First-principles data

Compound & Symmetry & Case & Theory & Remark & Formation energy [eV] \\
\hline
TaRuPtPd & Pmmm & neutral Pd vacancy, 32-atom cell, from the pure elements & MACE-MPA-0 (machine-learned potential) & - & 2.21 \\
Al$_{4}$N$_{2}$PAs & P3m1 & neutral vacant N site (Vac$_{N}$) (site 2 of 2), 32-atom supercell, elemental reference states & PET-MAD-S 1.6 (machine-learned potential) & - & 4.15 \\
Nb4VC2N3 & P3m1 & neutral N vacancy (site 3 of 3), 40-atom cell, from the pure elements & r²SCAN & - & 3.59 \\
Ga$_{7}$AlP$_{8}$ & R3m & neutral vacant Ga site (Vac$_{Ga}$) (site 4 of 7), 48-atom supercell, elemental reference states & LDA & doubtful: it includes the strain energy of another functional's geometry & 4.43 \\
V$_{5}$W$_{11}$ & P4/mmm & neutral vacant W site (Va$_{W}$) (site 1 of 4), in the tungsten-rich limit, using a cell of 32 atoms & PBEsol & - & 4.27 \\
Hf$_{2}$PtSi$_{2}$ & P4/mbm & neutral Pt antisite on the Hf site (Pt$_{Hf}$), 40-atom supercell, elemental reference states & PET-OMAD-S (machine-learned potential) & - & 1.65 \\
iodine(I) chloride & Cm & neutral vacant I site (Vac$_{I}$) (next to 1 Cl and 1 I), in the iodine-rich limit, using a cell of 32 atoms & PBEsol+D3(BJ) & doubtful: it includes the strain energy of another functional's geometry & 1.48 \\
Ba$_{4}$Ag$_{2}$Ga & R$\bar{3}$m & neutral vacant Ba site (Vac$_{Ba}$) (13-fold site), 28-atom supercell, elemental reference states & r²SCAN & - & 1.84 \\